| compound | symmetry | functional | result |
|---|---|---|---|
| KLi2Pu2O7 | C2/m | r2SCAN | hole effective mass along the b axis 1.7 m_0; hole effective mass along the c axis 7.1 m_0 |
| SrCo6O11 | P63/mmc | r2SCAN+U | hole effective mass mh* in the (001) plane 21 m_0; hole effective mass along the c axis 14 m_0 |
| SrCaZnSbAs | Cmc21 | r2SCAN+rVV10 | m*h,a 0.27 m_0; hole effective mass along the b axis 0.90 m_0; hole effective mass along the c axis 1.4 m_0 |
| BaCaPdO3 | C2/m | r2SCAN | hole effective mass along the b axis 0.57 m_0; hole effective mass along the c axis 40 m_0 |
| K2AgCdCl5 | Cmc21 | r2SCAN+rVV10 | hole effective mass along the c axis 2.4 m_0; m*h,a 2.8 m_0 |
| AgMgGaF6 | P-31c | r2SCAN | hole effective mass mh* in the (001) plane 7.6 m_0; hole effective mass along the c axis 4.3 m_0 |
| TlCuPaSe3 | Cmcm | r2SCAN+rVV10 | m*h,a 22 m_0 |
| RbZnBrCl2 | P21/m | r2SCAN+rVV10 | hole effective mass at 2 degrees from the crystallographic a direction 1.4 m_0; mh at 2° to the (001) plane normal 6.7 m_0; hole effective mass along the b axis 8.2 m_0 |
| CsLiGd2S4 | Cmcm | r2SCAN+rVV10 | hole effective mass along the c axis 0.93 m_0; m*h,a 2.0 m_0; hole effective mass along the b axis 4.0 m_0 |
| Pb2VO(AsO4)2 | P21/c | r2SCAN+U | effective hole mass along a direction tilted 9° from the normal to the b–c plane 1.9 m_0; hole effective mass along the b axis 3.2 m_0; mh* (9° from c) 13 m_0 |
| Zn2P2S6 | C2/m | r2SCAN+rVV10 | hole effective mass along the b axis 0.52 m_0; hole effective mass at 3 degrees from the crystallographic a direction 0.53 m_0; mh at 3° to the (001) plane normal 5.7 m_0 |
| Na4AgCl5 | Immm | r2SCAN | hole effective mass along the b axis 0.54 m_0; m*h,a 28 m_0 |
| BaSrCl4 | R-3m | r2SCAN+rVV10 | hole effective mass mh* in the (001) plane 1.4 m_0; hole effective mass along the c axis 1.5 m_0 |
| Mn(OH)Br | P63mc | r2SCAN+U+rVV10 | hole effective mass mh* in the (001) plane 1.4 m_0 |
| CrRuP | Pnma | r2SCAN | m*h,a 0.50 m_0; hole effective mass along the b axis 1.1 m_0; hole effective mass along the c axis 2.8 m_0 |
| Sr2NiTeO6 | I4/m | r2SCAN+U | hole effective mass mh* in the (001) plane 1.5 m_0; hole effective mass along the c axis 4.2 m_0 |